DFT results

We ran r2SCAN meta-GGA on Hf4Cu2Zn5 (space group #10) and found that its distance to the convex hull is 121 meV/atom, its E_coh is 3.83 eV atom⁻¹, its electronic DOS g(EF) is 0.64 per eV per atom, its γ_band is 16.6 mJ/(mol K²), its volumetric mass density is 10.49 g/cm³ and its ΔHf (incl. SOC) is -0.143 eV atom⁻¹.